| formula | symmetry | functional | result |
|---|---|---|---|
| Ti<sub>2</sub>AlO | P6<sub>3</sub>/mmc, No. 194 | DFT-PBEsol | unit cell volume (Z = 2) 101.1 Å³; volume per atom 12.64 Å³ |
| GaAlP<sub>2</sub> | P-4m2, No. 115 | GFN1-xTB (tight binding) | unit cell volume 87.69 Å³; number of formula units Z 1; volume per atom 21.92 Å³ |
| PbMgSSe | P3m1 | DFT (LDA) | unit cell volume (4 atoms) 119.2 Å³; volume per atom 29.79 Å³ |
| Ta<sub>2</sub>GaB | Cm, No. 8 | DFT-PBEsol | unit cell volume 117.3 Å³; number of formula units Z 2 |
| GaSbO<sub>4</sub> (gallium antimonate) | P2<sub>1</sub>/c, No. 14 | r2SCAN+rVV10 | unit cell volume 128.9 Å³; number of formula units Z 2 |
| Ga<sub>5</sub>AlP<sub>4</sub>As<sub>2</sub> | Cm, No. 8 | DFT-r2SCAN | unit cell volume (Z = 2) 506.2 Å³; volume per atom 21.09 Å³ |
| RaRu<sub>2</sub>O<sub>6</sub> | P-31m, No. 162 | DFT-r2SCAN | unit cell volume (Z = 1) 139.4 Å³ |
| BeZnTe2 | I-42d | DFT-r2SCAN | unit cell volume 406.7 Å³; number of atoms in the cell 16; volume per atom 25.42 Å³ |
| In<sub>3</sub>AlAsP<sub>2</sub>Sb | Ima2, No. 46 | DFT (LDA) | unit cell volume 849.1 Å³; number of formula units Z 4 |
| MgZrO<sub>3</sub> (magnesium zirconium trioxide) | P4mm, No. 99 | DFT (LDA) | unit cell volume (5 atoms) 67.41 Å³ |
| Sr<sub>2</sub>ZnN<sub>2</sub> | I4/mmm, No. 139 | PBE+D4 | unit cell volume 191.7 Å³; number of atoms in the cell 10 |
| Li<sub>4</sub>Zn(AsO<sub>4</sub>)<sub>2</sub> | P2<sub>1</sub>/c, No. 14 | r2SCAN+U | unit cell volume 700.2 Å³; number of formula units Z 4 |
| SnSi7 | R3m | mBEEF | unit cell volume (hexagonal axes, 24 atoms) 517.7 Å³; volume per atom 21.57 Å³ |
| V<sub>5</sub>Ru | Cmmm, No. 65 | DFT-HSE06 | unit cell volume (Z = 2) 155.4 Å³ |
| Ru<sub>3</sub>Sb | Pm-3m, No. 221 | DFT-PBE | unit cell volume (4 atoms) 61.48 Å³ |
| Pu4Bi3Sb | Pm-3m | DFT-PBEsol | unit cell volume (Z = 1) 246.2 Å³; volume per atom 30.77 Å³ |